DFT results

Calculations on the point defect V_O^{0} in rhombohedral LiLa2FeO6 (lithium lanthanum iron oxide) [R-3, #148] with r2SCAN+U yield a change of the net moment by a vacancy of 2 μB. With DFT (r2SCAN), we obtain for the point defect V_Si^{0} in phenacite (beryllium orthosilicate) a change of the net moment by a vacancy of 0.00 μB. With r2SCAN+rVV10, we obtain for the point defect V_Ge^{0} in monoclinic Na4MgGe2Se6 [C2, #5] a change of the net moment by a vacancy of 0.00 μB. Calculations on the point defect V_O^{0} in monoclinic SnB2O5 [C2, #5] with DFT (r2SCAN) yield a change of the net moment by a vacancy of 0.00 μB.